DFT results

RbGaPo<sub>2</sub> (I4/mcm) by r2SCAN+rVV10 => energy above the convex hull 0.0 meV atom⁻¹, cohesive energy 2.84 eV/atom, D<sub>calc</sub> 6.64 g/cc, spin-orbit-corrected formation energy per atom -0.577 eV/atom